When a self-trapped electron in As2SeS2 [P21/c] is calculated with r2SCAN+rVV10 (remark: no self-trapped carrier was found), the polaron self-trapping energy is 0.00 eV.

We ran r2SCAN meta-GGA on a small electron polaron in silver tetrathioarsenate [Pmn21, #31] (remark: no self-trapped carrier was found) and found that its polaron self-trapping energy is 0.00 eV.

When a small electron polaron in lead zirconate titanate 50/50 [R3m, #160] is calculated with r2SCAN meta-GGA, the polaron self-trapping energy is 0.39 eV, the level depth from the CBM (E_CBM − E) is 1.16 eV and the strain energy of the distorted lattice is 0.77 eV.

When a small electron polaron in indium sesquiselenide [Imm2, #44] is calculated with r2SCAN+rVV10 (remark: no self-trapped carrier was found), the polaron self-trapping energy is 0.00 eV.

We ran r2SCAN meta-GGA on a small electron polaron in Ca2Pt3O8 [R-3m, #166] and found that its polaron self-trapping energy is 0.55 eV, its level depth from the CBM (E_CBM − E) is 1.52 eV, its strain energy of the distorted lattice is 0.97 eV and its hopping activation energy Ea is 0.31 eV.

When a small electron polaron in TiSnO4 [I41md, #109] is calculated with r2SCAN meta-GGA, the polaron self-trapping energy is 0.11 eV, the level depth from the CBM (E_CBM − E) is 0.85 eV, the strain energy of the distorted lattice is 0.74 eV and the hopping activation energy Ea is 0.11 eV.

When a self-trapped hole (STH) in K3NaTh2O6 [C2/c, #15] is calculated with r2SCAN meta-GGA, the polaron self-trapping energy is 0.57 eV, the level position above the VBM is 1.42 eV and the strain energy of the distorted lattice is 0.85 eV.

When a self-trapped hole (STH) in CsKZrS3 [C2/c, #15] is calculated with r2SCAN+rVV10, the polaron self-trapping energy is 0.39 eV, the level position above the VBM is 1.24 eV, the strain energy of the distorted lattice is 0.85 eV and the hopping activation energy Ea is 0.20 eV.

We ran r2SCAN meta-GGA on a self-trapped electron in RuGa2 [Fddd] (remark: no self-trapped carrier was found) and found that its polaron self-trapping energy is 0.00 eV.

We ran r2SCAN meta-GGA on a self-trapped hole (STH) in tri-α-PbO2-type zinc tantalate and found that its polaron self-trapping energy is 0.67 eV, its level position above the VBM is 1.98 eV, its strain energy of the distorted lattice is 1.31 eV and its hopping activation energy Ea is 0.22 eV.

When a self-trapped hole (STH) in iodyl disulfate [P21/c, #14] is calculated with r2SCAN+rVV10, the polaron self-trapping energy is 0.92 eV, the level position above the VBM is 2.47 eV, the strain energy of the distorted lattice is 1.55 eV and the hopping activation energy Ea is 0.45 eV.

When a small electron polaron in strontium zincate [Pnma, #62] is calculated with r2SCAN meta-GGA (remark: no self-trapped carrier was found), the polaron self-trapping energy is 0.00 eV.